Task: estimate the r²SCAN result for Sr5Nb4O15 (P-3c1).
Answer: energy of cohesion 6.44 eV atom⁻¹

Task: estimate the r²SCAN result for hexagonal TaB2.
Answer: energy of cohesion 7.42 eV atom⁻¹
In the lab, it shows a cohesive energy of 7.37 eV per atom (hexagonal, atomization energy from thermochemical data at 298 K).